Calculated properties

BaBiBrCa (#166); GGA-PBEsol; conventional cell volume (hexagonal axes) 916.6 Å³; number of atoms in the cell 24; volume per atom 38.19 Å³
SnCl2 (R-3); r2SCAN+rVV10; conventional cell volume (hexagonal axes, Z = 18) 1694 Å³; volume per atom 31.37 Å³
Al2Ir (#71); DFT-LDA; conventional cell volume 81.80 Å³; number of formula units Z 2
Au4CuZn7 (#2); r²SCAN; conventional cell volume (Z = 1) 180.2 Å³; volume per atom 15.02 Å³
Ca2O16Zr7 (#148); r²SCAN; conventional cell volume (hexagonal axes, Z = 3) 930.8 Å³
Pt6SiSr2 (#166); r²SCAN; conventional cell volume (hexagonal axes) 500.3 Å³; number of formula units Z 3
N2Ti3V (#74); r²SCAN; conventional cell volume 284.7 Å³; number of atoms in the cell 24
Co27Cr3Pt10 (#187); r²SCAN; conventional cell volume (Z = 1) 488.0 Å³
MoReS2Te2 (#8); rev-vdW-DF2; conventional cell volume 256.6 Å³; number of atoms in the cell 12
LaMg2Ag4 (I4/mmm); r²SCAN; conventional cell volume 291.6 Å³; number of atoms in the cell 14; volume per atom 20.83 Å³
KNb2O6Sc (#123); GGA-PBE; conventional cell volume 128.2 Å³; number of formula units Z 1
Co3Cu4 (#160); GGA-PBEsol; conventional cell volume (hexagonal axes) 229.1 Å³; number of atoms in the cell 21
BiIn3Ni8 (#187); r²SCAN; conventional cell volume (12 atoms) 168.0 Å³
Cd3MgZn2O6 (P31m); MACE-MPA-0 (machine-learned potential); conventional cell volume 174.7 Å³; number of formula units Z 1
AlGa2InSb4 (#160); r²SCAN; conventional cell volume (hexagonal axes) 733.2 Å³; number of formula units Z 3
NaTi3W2Fe2Co3As6 (P3m1); r²SCAN; conventional cell volume (17 atoms) 269.4 Å³